r²SCAN predicts that Cd$_{4}$TaNb$_{3}$O$_{14}$ (space group R$\bar{3}$m) has a calculated bandgap energy of 2.58 eV.

r2SCAN+rVV10 gives Bi(0001) on olivine-type Mg$_{2}$SiO$_{4}$(100) an interface spacing of 2.55 Å.

r²SCAN gives LiBiW2O8 (space group P2/c) an effective mass of conduction electrons along a direction inclined 8° to the reciprocal lattice vector a* of 1.4 m_e, an effective electron mass in the b direction of 1.7 m_e and a m$_{e}$* (8° from [001]) of 3.0 m_e.

r²SCAN gives ZrNb3C4 (space group R-3m) a density of states at the Fermi level of 0.34 per eV per atom.

r²SCAN gives CoAl2Cr3S8 (space group R3m) a highest spin moment in any atom-centred sphere of 2.77 μ_B.

r2SCAN with HSE06 band edges predicts that chlorine substituting for oxygen (ClO) in LuYO$_{2}$(O$_{2}$) (space group Cm) (site 2a: 0.59 0 0.78) has a ZPL position for electron capture by a center of charge 0 of 3.20 eV, a d$_{FC}$ (electron capture, initial charge state 0) of 1.49 eV, an average vibrational quantum for electron capture by a centre of charge 0 of 51 meV, a lower limit on the Huang–Rhys factor for electron capture by a center of charge 0 of 29.0, a classical NMP barrier (e⁻ capture, initial charge state 0) of 0.49 eV and a peak photon energy emitted if electron capture by the 0 charge state is radiative of 1.71 eV.

r2SCAN+D3(BJ) predicts that Ca3CdO4 (space group Pm-3m) has a calculated bandgap energy of 1.88 eV.

RS-DDH gives hexagonal lithium iodate (at 5 gigapascals) a calculated minimum direct band gap of 5.642 eV.

r²SCAN gives TiCo$_{3}$CuAl (space group Amm2) a volume of 12.3 Å3/atom.

r2SCAN+rVV10 predicts that Li$_{2}$PaI$_{8}$ (space group C2/m) has an electric field gradient V$_{zz}$ at Li of -0.13 ×10²¹ V/m², an asymmetry parameter of the electric field gradient at Li of 0.59, a Li quadrupolar coupling constant C$_{Q}$ (absolute value) of 0.129 MHz and a highest nuclear quadrupole resonance frequency of lithium of 0.068 MHz.

r²SCAN predicts that Au$_{3}$Ge (space group I4/mmm) has a 11 component of the elastic stiffness tensor in Voigt notation of 137 GPa, a 12 component of the elastic stiffness tensor in Voigt notation of 117 GPa, a 13 component of the elastic stiffness tensor in Voigt notation of 123 GPa, a 33 component of the elastic stiffness tensor in Voigt notation of 147 GPa, a 44 component of the elastic stiffness tensor in Voigt notation of 21.8 GPa and a 66 component of the elastic stiffness tensor in Voigt notation of 2.4 GPa.

HSE06 + spin-orbit coupling gives positive charge carriers (holes) in Cu$_{3}$GaAl$_{2}$Se$_{6}$ (space group C2) an absolute Seebeck coefficient S(T = 300 K) at doping level N = 1e+18 cm⁻³ of 471 uV/K, an absolute Seebeck coefficient S(T = 300 K) at doping level N = 1e+19 cm⁻³ of 286 uV/K, an absolute Seebeck coefficient S(T = 300 K) at doping level N = 1e+20 cm⁻³ of 146 uV/K and an absolute Seebeck coefficient S(T = 300 K) at doping level N = 1e+21 cm⁻³ of 55 uV/K.

r2SCAN+rVV10 gives Rb4LuSbCl12 (space group P4/mmm) an energy above the hull (EAH) of 0.0 meV per atom, an atomisation energy per atom of 3.47 eV per atom, a crystal density of 3.46 g/cm^3 and a formation energy per atom including spin-orbit coupling of -1.999 eV per atom.

r2SCAN+rVV10 gives a LuN(100)/InP(110) stack an ideal work of separation of 0.666 J m⁻², a shortest nearest-neighbour distance across the interface of 2.37 Å and a potential step due to the interface dipole of -1.34 eV.

r2SCAN+rVV10 predicts that BaSr$_{3}$Ni (space group I4mm) has an interband contribution to ε$_{2}$ at 0.5 eV of 49, an interband contribution to ε$_{2}$ at 0.75 eV of 45, an interband contribution to ε$_{2}$ at 1 eV of 30, an interband contribution to ε$_{2}$ at 1.25 eV of 21, an interband contribution to ε$_{2}$ at 1.5 eV of 16 and an interband contribution to ε$_{2}$ at 2 eV of 11.

r²SCAN predicts that TaNiPd (space group Cmcm) has a mean ε2 over 800–2500 nm (interband only, no Drude term) of 36.